DFT results

Ge2MgNiO6 [R3, no. 146]
functional: r²SCAN+U
magnetization M: 0.0 μB/atom

Ga2MgSr8 [C2/m, no. 12]
functional: r2SCAN
magnetization M: 0.0 μB/atom

BCo4La [P6/mmm, no. 191]
functional: r2SCAN
magnetization M: 0.7 μB/atom
expt.: saturation moment per atom = 0.533 μB (CeCo4B type)

CoNi4 (110) [I4/m, no. 87], 11.6 Å thick film
functional: LDA
magnetization M: 0.8 μB/atom